First-principles data

Compound, Space group, Theory, Remark, Result
Ta3TiC4, Pm-3m, r²SCAN, -, 11 component of the elastic stiffness tensor in Voigt notation 710 GPa; 12 component of the elastic stiffness tensor in Voigt notation 130 GPa; 44 component of the elastic stiffness tensor in Voigt notation 202 GPa
DyCuAl, P-62m, r²SCAN, -, 11 component of the elastic stiffness tensor in Voigt notation 138 GPa; 12 component of the elastic stiffness tensor in Voigt notation 54.6 GPa; 13 component of the elastic stiffness tensor in Voigt notation 75.5 GPa; 33 component of the elastic stiffness tensor in Voigt notation 121 GPa; 44 component of the elastic stiffness tensor in Voigt notation 66.5 GPa
V3CuO8, Cm, PBEsol+U, -, 44 component of the elastic stiffness tensor in Voigt notation 26.9 GPa; 55 component of the elastic stiffness tensor in Voigt notation 20.2 GPa; 66 component of the elastic stiffness tensor in Voigt notation 23.9 GPa; 15 component of the elastic stiffness tensor in Voigt notation 10.6 GPa; 25 component of the elastic stiffness tensor in Voigt notation -1.3 GPa; 35 component of the elastic stiffness tensor in Voigt notation 4.3 GPa
ZnIr3B2, Pmma, r²SCAN, -, 44 component of the elastic stiffness tensor in Voigt notation 56.2 GPa; 55 component of the elastic stiffness tensor in Voigt notation 86.8 GPa; 66 component of the elastic stiffness tensor in Voigt notation 117 GPa
Nb2CrSe4, C2/m, r²SCAN, -, 46 component of the elastic stiffness tensor in Voigt notation 4.6 GPa
ThB2O5, C2/c, r²SCAN, -, 44 component of the elastic stiffness tensor in Voigt notation 13.7 GPa; 55 component of the elastic stiffness tensor in Voigt notation 93.7 GPa; 66 component of the elastic stiffness tensor in Voigt notation 17.6 GPa; 15 component of the elastic stiffness tensor in Voigt notation -31.0 GPa; 25 component of the elastic stiffness tensor in Voigt notation -8.7 GPa; 35 component of the elastic stiffness tensor in Voigt notation 19.3 GPa
AuMg4, I4/m, r²SCAN, elastically unstable, 16 component of the elastic stiffness tensor in Voigt notation 20.6 GPa
In6Mg6Ba, Immm, r²SCAN, -, 11 component of the elastic stiffness tensor in Voigt notation 66.3 GPa; 12 component of the elastic stiffness tensor in Voigt notation 21.3 GPa; 13 component of the elastic stiffness tensor in Voigt notation 27.8 GPa; 22 component of the elastic stiffness tensor in Voigt notation 103 GPa; 23 component of the elastic stiffness tensor in Voigt notation 19.9 GPa; 33 component of the elastic stiffness tensor in Voigt notation 69.0 GPa
NiMo3Ti4, Pmmm, r²SCAN, -, 11 component of the elastic stiffness tensor in Voigt notation 253 GPa; 12 component of the elastic stiffness tensor in Voigt notation 143 GPa; 13 component of the elastic stiffness tensor in Voigt notation 139 GPa; 22 component of the elastic stiffness tensor in Voigt notation 214 GPa; 23 component of the elastic stiffness tensor in Voigt notation 161 GPa; 33 component of the elastic stiffness tensor in Voigt notation 246 GPa
C2H2CuN3, P-1, r²SCAN+rVV10, -, 24 component of the elastic stiffness tensor in Voigt notation 14.4 GPa; 25 component of the elastic stiffness tensor in Voigt notation 5.6 GPa; 26 component of the elastic stiffness tensor in Voigt notation -30.6 GPa; 34 component of the elastic stiffness tensor in Voigt notation 14.7 GPa; 35 component of the elastic stiffness tensor in Voigt notation 22.0 GPa; 36 component of the elastic stiffness tensor in Voigt notation -36.3 GPa
In2PdBiS6, P21/m, r²SCAN+rVV10, elastically unstable, 44 component of the elastic stiffness tensor in Voigt notation 22.1 GPa; 55 component of the elastic stiffness tensor in Voigt notation 12.0 GPa; 66 component of the elastic stiffness tensor in Voigt notation -3.7 GPa; 15 component of the elastic stiffness tensor in Voigt notation 6.9 GPa; 25 component of the elastic stiffness tensor in Voigt notation -5.0 GPa; 35 component of the elastic stiffness tensor in Voigt notation -4.8 GPa
BaSrCa4, F-43m, r²SCAN, -, 11 component of the elastic stiffness tensor in Voigt notation 26.5 GPa; 12 component of the elastic stiffness tensor in Voigt notation 9.0 GPa; 44 component of the elastic stiffness tensor in Voigt notation 11.0 GPa
In2AuMg, Cmcm, r²SCAN, -, 11 component of the elastic stiffness tensor in Voigt notation 76.0 GPa; 12 component of the elastic stiffness tensor in Voigt notation 59.4 GPa; 13 component of the elastic stiffness tensor in Voigt notation 64.3 GPa; 22 component of the elastic stiffness tensor in Voigt notation 118 GPa; 23 component of the elastic stiffness tensor in Voigt notation 48.0 GPa; 33 component of the elastic stiffness tensor in Voigt notation 104 GPa
TiSc2P3, C2/m, r²SCAN, -, 11 component of the elastic stiffness tensor in Voigt notation 212 GPa; 12 component of the elastic stiffness tensor in Voigt notation 58.1 GPa; 13 component of the elastic stiffness tensor in Voigt notation 74.1 GPa; 22 component of the elastic stiffness tensor in Voigt notation 213 GPa; 23 component of the elastic stiffness tensor in Voigt notation 74.5 GPa; 33 component of the elastic stiffness tensor in Voigt notation 197 GPa
BiSrSb, P21/m, r²SCAN+rVV10, -, 46 component of the elastic stiffness tensor in Voigt notation 0.7 GPa
Sn2Ni4LaCa, P-6m2, r²SCAN, -, 11 component of the elastic stiffness tensor in Voigt notation 169 GPa; 12 component of the elastic stiffness tensor in Voigt notation 75.7 GPa; 13 component of the elastic stiffness tensor in Voigt notation 34.3 GPa; 33 component of the elastic stiffness tensor in Voigt notation 87.9 GPa; 44 component of the elastic stiffness tensor in Voigt notation 21.7 GPa
Y8As3PTe4, R-3m, r²SCAN+rVV10, -, 11 component of the elastic stiffness tensor in Voigt notation 138 GPa; 12 component of the elastic stiffness tensor in Voigt notation 36.8 GPa; 13 component of the elastic stiffness tensor in Voigt notation 52.3 GPa; 33 component of the elastic stiffness tensor in Voigt notation 121 GPa; 44 component of the elastic stiffness tensor in Voigt notation 63.0 GPa; 14 component of the elastic stiffness tensor in Voigt notation -22.0 GPa
RhVAs, Pnma, r²SCAN, -, 44 component of the elastic stiffness tensor in Voigt notation 81.8 GPa; 55 component of the elastic stiffness tensor in Voigt notation 94.1 GPa; 66 component of the elastic stiffness tensor in Voigt notation 99.5 GPa
TcBr2, C2/m, r²SCAN+rVV10, -, 11 component of the elastic stiffness tensor in Voigt notation 25.1 GPa; 12 component of the elastic stiffness tensor in Voigt notation 17.3 GPa; 13 component of the elastic stiffness tensor in Voigt notation 8.8 GPa; 22 component of the elastic stiffness tensor in Voigt notation 110 GPa; 23 component of the elastic stiffness tensor in Voigt notation 10.1 GPa; 33 component of the elastic stiffness tensor in Voigt notation 25.2 GPa
CaAu3Si, P4/nmm, r²SCAN, -, 11 component of the elastic stiffness tensor in Voigt notation 104 GPa; 12 component of the elastic stiffness tensor in Voigt notation 76.1 GPa; 13 component of the elastic stiffness tensor in Voigt notation 95.1 GPa; 33 component of the elastic stiffness tensor in Voigt notation 143 GPa; 44 component of the elastic stiffness tensor in Voigt notation 27.5 GPa; 66 component of the elastic stiffness tensor in Voigt notation 47.5 GPa
C30H22Cl4CuN8O4, P-1, r²SCAN+rVV10, -, 24 component of the elastic stiffness tensor in Voigt notation -1.8 GPa; 25 component of the elastic stiffness tensor in Voigt notation -1.2 GPa; 26 component of the elastic stiffness tensor in Voigt notation -12.9 GPa; 34 component of the elastic stiffness tensor in Voigt notation -5.4 GPa; 35 component of the elastic stiffness tensor in Voigt notation 7.8 GPa; 36 component of the elastic stiffness tensor in Voigt notation -2.6 GPa
Zn2Ag3Mg4, C2/m, r²SCAN, -, 11 component of the elastic stiffness tensor in Voigt notation 127 GPa; 12 component of the elastic stiffness tensor in Voigt notation 47.7 GPa; 13 component of the elastic stiffness tensor in Voigt notation 26.4 GPa; 22 component of the elastic stiffness tensor in Voigt notation 127 GPa; 23 component of the elastic stiffness tensor in Voigt notation 27.1 GPa; 33 component of the elastic stiffness tensor in Voigt notation 145 GPa
AlB12C2, Cm, r²SCAN, -, 46 component of the elastic stiffness tensor in Voigt notation 31.3 GPa
Ga3AsTe2Se, Cm, r²SCAN+rVV10, -, 11 component of the elastic stiffness tensor in Voigt notation 99.1 GPa; 12 component of the elastic stiffness tensor in Voigt notation 12.6 GPa; 13 component of the elastic stiffness tensor in Voigt notation 22.8 GPa; 22 component of the elastic stiffness tensor in Voigt notation 95.5 GPa; 23 component of the elastic stiffness tensor in Voigt notation 23.7 GPa; 33 component of the elastic stiffness tensor in Voigt notation 74.3 GPa
ZrScAs2, I41/amd, r²SCAN, -, 11 component of the elastic stiffness tensor in Voigt notation 263 GPa; 12 component of the elastic stiffness tensor in Voigt notation 35.6 GPa; 13 component of the elastic stiffness tensor in Voigt notation 35.2 GPa; 33 component of the elastic stiffness tensor in Voigt notation 250 GPa; 44 component of the elastic stiffness tensor in Voigt notation 47.7 GPa; 66 component of the elastic stiffness tensor in Voigt notation 49.6 GPa
Ba5Ta2O11, C2/c, r²SCAN, -, 11 component of the elastic stiffness tensor in Voigt notation 123 GPa; 12 component of the elastic stiffness tensor in Voigt notation 56.6 GPa; 13 component of the elastic stiffness tensor in Voigt notation 56.5 GPa; 22 component of the elastic stiffness tensor in Voigt notation 120 GPa; 23 component of the elastic stiffness tensor in Voigt notation 55.2 GPa; 33 component of the elastic stiffness tensor in Voigt notation 201 GPa
V3Nb5S20, Cm, r²SCAN+rVV10, -, 44 component of the elastic stiffness tensor in Voigt notation 33.1 GPa; 55 component of the elastic stiffness tensor in Voigt notation 21.6 GPa; 66 component of the elastic stiffness tensor in Voigt notation 27.5 GPa; 15 component of the elastic stiffness tensor in Voigt notation 9.1 GPa; 25 component of the elastic stiffness tensor in Voigt notation 4.1 GPa; 35 component of the elastic stiffness tensor in Voigt notation 12.2 GPa
C7H11NO3S, Cc, r²SCAN+rVV10, -, 44 component of the elastic stiffness tensor in Voigt notation 4.9 GPa; 55 component of the elastic stiffness tensor in Voigt notation 3.9 GPa; 66 component of the elastic stiffness tensor in Voigt notation 12.8 GPa; 15 component of the elastic stiffness tensor in Voigt notation -0.2 GPa; 25 component of the elastic stiffness tensor in Voigt notation 0.6 GPa; 35 component of the elastic stiffness tensor in Voigt notation -1.8 GPa
Ru4Mn2BaO11, C2/c, r²SCAN+U, -, 44 component of the elastic stiffness tensor in Voigt notation 67.4 GPa; 55 component of the elastic stiffness tensor in Voigt notation 73.8 GPa; 66 component of the elastic stiffness tensor in Voigt notation 66.9 GPa; 15 component of the elastic stiffness tensor in Voigt notation 3.5 GPa; 25 component of the elastic stiffness tensor in Voigt notation 10.6 GPa; 35 component of the elastic stiffness tensor in Voigt notation -0.9 GPa
K2Sc2As2O, I4/mmm, r²SCAN, -, 11 component of the elastic stiffness tensor in Voigt notation 125 GPa; 12 component of the elastic stiffness tensor in Voigt notation 52.6 GPa; 13 component of the elastic stiffness tensor in Voigt notation 12.5 GPa; 33 component of the elastic stiffness tensor in Voigt notation 48.2 GPa; 44 component of the elastic stiffness tensor in Voigt notation 15.7 GPa; 66 component of the elastic stiffness tensor in Voigt notation 73.8 GPa
Nb2NiO6, P-1, r²SCAN+U, -, 11 component of the elastic stiffness tensor in Voigt notation 159 GPa; 12 component of the elastic stiffness tensor in Voigt notation 69.9 GPa; 13 component of the elastic stiffness tensor in Voigt notation 65.6 GPa; 22 component of the elastic stiffness tensor in Voigt notation 161 GPa; 23 component of the elastic stiffness tensor in Voigt notation 60.3 GPa; 33 component of the elastic stiffness tensor in Voigt notation 164 GPa
Ga5Ru2Ba2, P4/mmm, r²SCAN, -, 11 component of the elastic stiffness tensor in Voigt notation 195 GPa; 12 component of the elastic stiffness tensor in Voigt notation 3.6 GPa; 13 component of the elastic stiffness tensor in Voigt notation 21.6 GPa; 33 component of the elastic stiffness tensor in Voigt notation 69.8 GPa; 44 component of the elastic stiffness tensor in Voigt notation 13.5 GPa; 66 component of the elastic stiffness tensor in Voigt notation 5.9 GPa